DFT results

When La3PTe2 (C2/m) is calculated with r²SCAN+rVV10, the centre of gravity of the occupied Te 5s states with respect to the Fermi energy is -11.96 eV, the occupation n_5p per Te atom is 4.4 and the centre of gravity of the occupied Te 5p states with respect to the Fermi energy is -3.70 eV.